Simulation summary

Li7Ag2As3 [Imm2, #44]
functional: HSE06 hybrid DFT
heat of formation: -0.62 eV atom⁻¹